DFT results

* AuLaSi (Pmmm, #47): PET-MAD-S 1.6 (machine-learned potential) volume of the unit cell 139.5 Å³, number of atoms in the cell 6
* ZrTiNbN3 (Imm2): DFT-PBEsol unit-cell volume (12 atoms) 126.8 Å³
* Ba4SbBr5 (C2/m, #12): DFT-r2SCAN cell volume V 815.7 Å³, number of formula units Z 2
* SnPd2Li (Fm-3m, #225): DFT-r2SCAN volume of the unit cell (16 atoms) 250.9 Å³
* AlInPt (P4/nmm, #129): DFT-r2SCAN cell volume (6 atoms) 116.7 Å³
* Cu2CoGeAs3 (P2_1/c, #14): r2SCAN+rVV10 cell volume V (Z = 8) 869.1 Å³
* Hg2Cd3Te5 (I-4m2, #119): DFT-PBEsol conventional cell volume (20 atoms) 688.0 Å³
* HoCu4Au (F-43m): DFT-r2SCAN unit cell volume 348.2 Å³, number of formula units Z 4
* Cs2AsPS6 (Imm2, #44): DFT-r2SCAN volume of the unit cell 640.0 Å³, number of formula units Z 2, volume per atom 32.00 Å³
* NiPd2PtSi2Ge2 (Pm, #6): PET-OMat-S (machine-learned potential) volume of the unit cell (Z = 1) 121.6 Å³
* monoclinic GaTe: PET-OMAD-S+D3(BJ) (machine-learned potential) volume of the conventional unit cell (24 atoms) 660.3 Å³
* Al6N5P (Cm): PBEsol+D3 unit-cell volume 280.9 Å³, number of formula units Z 2, volume per atom 11.71 Å³